DFT results

Compound & Space group & System & Functional & Remark & Result \\
\hline
KCu2F8 & I422 & - & DFT-r2SCAN & - & resistivity times mean free path along worst axis 659 ×10⁻¹⁶ Ω m²; spin polarisation of current -100 % \\
NaGaTe2 & I4/mcm & temperature: 300 & r2SCAN+rVV10 & - & lattice thermal conductivity in its best direction at 300 K by the Boltzmann equation in r2SCAN 2.09 W/(m K); mean lattice thermal conductivity with one isotope of each element at 300 K by the Boltzmann equation in r2SCAN 1.09 W/(m K); share of the heat-carrying phonons' scattering that is by four-phonon collisions at 300 K by the Boltzmann equation in r2SCAN 27.4 %; free path beyond which half of the heat is carried at 300 K by the Boltzmann equation in r2SCAN 6.5 nm; lattice thermal conductivity along a at 300 K by the Boltzmann equation in r2SCAN 0.57 W/(m K); lattice thermal conductivity along b at 300 K by the Boltzmann equation in r2SCAN 0.57 W/(m K) \\
HfRu2Zn & P4/mmm & - & DFT-r2SCAN & - & colour CIELAB (L*) 72; colour CIELAB (a*) 2; colour CIELAB (b*) -5; colour CIELAB (C*) 5 \\
rhombohedral AgBiSe2 & R-3m & at 1.5 GPa & DFT-PBEsol & - & reflectance at 589 nm 68.92 %; refractive index at 589 nm 5.995; extinction coefficient at 589 nm 5.312; refractive index at 193 nm 1.132; extinction coefficient at 193 nm 1.460; onset of strong absorption (10 per μm) 1.247 eV \\
Sr6Rh5O15 & R32 & double counting: fixed, bands: r2scan, kelvin: 600 & r2SCAN+DMFT at 600 K with a fixed double counting & - & magnetic ions' share of the states at the poorer edge of the gap by DMFT, taken as 0 if there is no gap or a wide band sets it 15 % \\
AgCr3O9 & C222_1 & - & r2SCAN+U & - & mean Bader charge (Ag) 0.98 e; mean Bader charge (Cr) 2.16 e; mean Bader charge (O) -0.83 e \\
Sr2Co4GaSi3 & P4mm & - & DFT-r2SCAN & - & interband ε2 (3 eV) 12; interband ε2 (5 eV) 5.7 \\
half-Heusler ZrPdGe & F-43m & (110) surface, 10.8 Å film & DFT-HSE06 & - & computed band gap 0.22 eV \\
FeCoNi3 & P4/mmm & neutral missing nickel atom (VNi), Ni-rich & DFT-r2SCAN & - & formation energy 1.57 eV \\
Y3Cu4W8AsO32 & C2 & no spin & DFT-HSE06 & - & computed band gap 2.12 eV \\
K2NaAlF6 & Fm-3m & - & GW (G0W0 from r2SCAN) & - & computed band gap 12.38 eV \\
HfZrO4 & Pc & La on Zr's site next to Y on Zr's site, an ordered alloy & DFT-HSE06 & shallow levels aren't counted & lowest stable charge -2 e \\